First-principles data

DFT (LDA) gives stishovite (silica) in P42/mnm, No. 136 a unit cell volume (Z = 2) of 46.03 Å³. MACE-MPA-0+D3(BJ) (machine-learned potential) predicts that Cs2MgZnAg2S4 in C222, No. 21 has a unit cell volume of 529.8 Å³, a number of formula units Z of 2 and a volume per atom of 26.49 Å³. DFT-r2SCAN gives InNi3Sn3 in Cm, No. 8 a unit cell volume (Z = 2) of 248.0 Å³ and a volume per atom of 17.72 Å³. PET-OMAD-S (machine-learned potential) gives LuNaSSe in R-3m, No. 166 a unit cell volume (hexagonal axes) of 558.0 Å³ and a number of atoms in the cell of 24.